First-principles data

crystal  symmetry  theory  result
Ag$_{16}$Ca$_{7}$LaTe$_{16}$  P-3m1, #164  HSEsol  unit cell volume (40 atoms) 1076 Å³
InAl3P3As  P3m1  GFN1-xTB (tight binding)  volume of the conventional unit cell (8 atoms) 181.3 Å³
GeInTe  R-3m, #166  LDA  cell volume V (hexagonal axes, Z = 6) 537.7 Å³
FePdB2  Pmn21  r2SCAN  conventional cell volume (8 atoms) 71.56 Å³
BiInSc$_{2}$Te$_{6}$  Pm, #6  PBE+D3(BJ)  conventional cell volume (10 atoms) 303.3 Å³; volume per atom 30.33 Å³
BaS$_{2}$  I4/mcm, #140  rMS-RPBEl  volume of the conventional unit cell 345.1 Å³; number of atoms in the cell 12
Cl$_{2}$Mg  P4$_{2}$/mnm, #136  MACE-MPA-0 (machine-learned potential)  volume of the conventional unit cell (6 atoms) 135.0 Å³
ordered Ba$_{0.5}$Sr$_{0.5}$TiO$_{3}$  R3m, #160  r2SCAN  volume of the unit cell (hexagonal axes, 30 atoms) 374.2 Å³
Al$_{2}$GaP$_{3}$  Cc, #9  SevenNet-0 (machine-learned potential)  unit cell volume 501.1 Å³; number of formula units Z 4
AlMg$_{2}$NaTe$_{4}$  I-42m, #121  r2SCAN  unit cell volume (Z = 2) 542.8 Å³; volume per atom 33.92 Å³
Cu$_{2}$SiTe$_{3}$  Cc, #9  r2SCAN+rVV10  unit cell volume (Z = 4) 615.8 Å³
CdInSbTe  R3m, #160  r2SCAN+rVV10  unit-cell volume (hexagonal axes) 416.2 Å³; number of atoms in the cell 12
Co$_{4}$O$_{8}$Sr  C2/m, #12  r2SCAN+U  cell volume V (Z = 2) 320.6 Å³; volume per atom 12.33 Å³
YCo2Si2  I4/mmm  MACE-MPA-0 (machine-learned potential)  unit cell volume (10 atoms) 147.5 Å³
inverse perovskite OPbSr$_{3}$  -  MS2  conventional cell volume 138.8 Å³; number of formula units Z 1; volume per atom 27.75 Å³
Mn$_{4}$O$_{13}$Sn$_{4}$  F-43m, #216  PBE+U  cell volume (84 atoms) 986.2 Å³
InO$_{3}$Sc  R-3c, #167  r2SCAN  conventional cell volume (hexagonal axes, Z = 6) 369.6 Å³; volume per atom 12.32 Å³
NaGaTe2  P-4m2  PET-OMat-S (machine-learned potential)  unit-cell volume 141.9 Å³; number of atoms in the cell 4
Al$_{3}$PtTa$_{2}$  R-3m, #166  PET-MAD-S 1.6 (machine-learned potential)  unit-cell volume (hexagonal axes) 277.7 Å³; number of formula units Z 3
AlGa$_{2}$Hf  I4/mmm, #139  r2SCAN  volume of the conventional unit cell 133.7 Å³; number of atoms in the cell 8; volume per atom 16.71 Å³
CsInSe$_{3}$Sr  Cmcm, #63  PBE  cell volume V 901.0 Å³; number of atoms in the cell 24
ordered Hf$_{0.75}$Ti$_{0.25}$N  Cmmm, #65  vdW-DF3-opt1  volume of the unit cell (16 atoms) 176.3 Å³
V2BeSi3  C2221  r2SCAN  unit cell volume 289.9 Å³; number of formula units Z 4
CuGeC  P-3m1  r2SCAN  volume of the unit cell 82.02 Å³; number of atoms in the cell 6; volume per atom 13.67 Å³